First-principles data

rev-vdW-DF2 predicts that TeO2 (Pmc21) has a conventional cell volume of 180.4 Å³ and a number of formula units Z of 4. r2SCAN predicts that 2H-GaP has a conventional cell volume (4 atoms) of 81.00 Å³. r2SCAN predicts that NbTb3O7 (Cmcm) has a conventional cell volume of 578.6 Å³ and a number of atoms in the cell of 44. PBEsol predicts that Y3MoSe6 (R-3) has a conventional cell volume (hexagonal axes, 60 atoms) of 1469 Å³. r2SCAN+rVV10 gives PtZnSe2 (P4_2/mmc) a conventional cell volume (8 atoms) of 175.7 Å³. rev-vdW-DF2 predicts that ScGeSbTeSe3 (Pm) has a conventional cell volume of 366.8 Å³, a number of atoms in the cell of 14 and a volume per atom of 26.20 Å³. PBEsol gives Cu2GeTe3 (Cm) a conventional cell volume of 314.1 Å³ and a number of atoms in the cell of 12. r2SCAN gives KBaMgF5 (P4/nmm) a conventional cell volume of 237.0 Å³ and a number of formula units Z of 2.